Calculated properties

Crystal & Symmetry & System & Method & Remark & Result \\
\hline
CdSiAsP & #24 & V$_\text{Si}$ center & r2SCAN with HSE06 band edges & further charges may be stable & unpaired electrons (charge +2) 0.00; unpaired electrons (charge +1) 1; unpaired electrons (charge 0) 0.00; unpaired electrons (charge -3) 1; unpaired electrons (charge -4) 0.00 \\
laurionite-type lead hydroxide iodide & - & V$_\text{Pb}$ center & r2SCAN with HSE06 band edges & - & unpaired electrons (charge +2) 0.00; unpaired electrons (charge 0) 0.00; unpaired electrons (charge -1) 1; unpaired electrons (charge -2) 0.00 \\